First-principles data

formula & symmetry & functional & result \\
\hline
W$_{2}$Nb$_{2}$S$_{3}$Se$_{5}$ & Pm & PBE+D3(BJ) & unit cell volume 234.2 Å³; number of formula units Z 1 \\
ScCsTl$_2$F$_6$ & I4/m & LDA & unit cell volume 374.8 Å³; number of formula units Z 2 \\
V$_{8}$Cr$_{2}$Ir & C2/m & r2SCAN & unit cell volume 282.9 Å³; number of atoms in the cell 22 \\
VIr$_{3}$ & P6$_{3}$/mmc & PBE & unit cell volume (8 atoms) 112.4 Å³ \\
WOs$_{2}$Sn & P4/mmm & PBEsol & unit cell volume (Z = 1) 63.01 Å³ \\
ordered CdSe$_{0.6}$Te$_{0.4}$ & Imm2 & r2SCAN & unit cell volume (20 atoms) 625.0 Å³ \\
Nb$_{2}$CuRh & C2/m & HSE06 & unit cell volume 362.3 Å³; number of atoms in the cell 24; volume per atom 15.10 Å³ \\
A15 V$_{3}$Sn & - & B3LYP & unit cell volume (8 atoms) 134.7 Å³; volume per atom 16.84 Å³ \\
HoIn$_{9}$ & Cmmm & r2SCAN & unit cell volume 507.6 Å³; number of formula units Z 2 \\
ordered Cs$_{0.5}$Rb$_{0.5}$PbCl$_{3}$ & P4/mmm & PBEsol & unit cell volume (10 atoms) 352.5 Å³; volume per atom 35.25 Å³ \\
ordered Mg$_{0.5}$Zn$_{0.5}$O & P3m1 & rigid-ion Morse (force field) & unit cell volume (4 atoms) 47.38 Å³ \\
CaCu5-type lanthanum pentanickel & P6/mmm & r2SCAN & unit cell volume (Z = 1) 83.94 Å³; volume per atom 13.99 Å³ \\